Calculated properties

According to r2SCAN meta-GGA, La2RuIr3 (P63/mmc) has a N(E$_{F}$) including spin-orbit coupling of 0.62 per eV per atom and an E$_{coh}$ with spin-orbit coupling of 6.11 eV/atom.
At the r2SCAN meta-GGA level, PtSnU (P$\bar{6}$2m, no. 189) shows a N(E$_{F}$) including spin-orbit coupling of 0.70 per eV per atom.
At the r2SCAN meta-GGA level, AlHf$_{2}$Mn$_{2}$ (P4/mbm, no. 127) shows a N(E$_{F}$) including spin-orbit coupling of 0.61 per eV per atom and an E$_{coh}$ with spin-orbit coupling of 4.60 eV/atom.
According to r2SCAN+rVV10, Bi$_{3}$Ce$_{2}$Pb$_{3}$ (Pmmm, no. 47) has a N(E$_{F}$) including spin-orbit coupling of 0.72 per eV per atom.